Simulation summary

| Formula | Symmetry | Functional | Result |
|---|---|---|---|
| LaNb2Al4 | I4/mmm | r2SCAN meta-GGA | volume of the unit cell 271.7 Å³; number of atoms in the cell 14 |
| LuSiS | P4/nmm | DFT (PBEsol) | cell volume V (Z = 2) 109.4 Å³ |
| CaScInO4 | Cmc21 | SevenNet-0 (machine-learned potential) | cell volume (28 atoms) 352.7 Å³ |
| YAu2Ge2 | I4/mmm | WC | unit-cell volume (10 atoms) 196.0 Å³ |
| CdSnO2 | P4mm | DFT-LDA | volume of the conventional unit cell (4 atoms) 64.90 Å³; volume per atom 16.22 Å³ |
| copper tantalum selenide | P-43m | DFT (PBEsol) | unit-cell volume (Z = 1) 169.8 Å³ |
| Mg8NiIn2 | Immm | r2SCAN meta-GGA | unit cell volume (22 atoms) 461.3 Å³ |
| MgCdSe2 | P3m1 | DFT (PBE) | unit cell volume 113.4 Å³; number of formula units Z 1 |